Computed values

Calculations on ordered ZnSe$_{0.5}$S$_{0.5}$ [P3m1, no. 156] with r²SCAN (remark: signs depend on the cell's orientation) yield an electro-optic coefficient r$_{33}$ of 2.23 pm/V, an electro-optic coefficient r$_{13}$ of -1.01 pm/V, an electro-optic coefficient r$_{51}$ of -0.97 pm/V and an electro-optic coefficient r$_{22}$ of 0.09 pm/V.

With r²SCAN with HSE06 band edges, we obtain for Zr3Ir on GaAs(001) (remark: this method failed its lab check) an n-SBH of 0.26 eV and a p-SBH of 0.97 eV.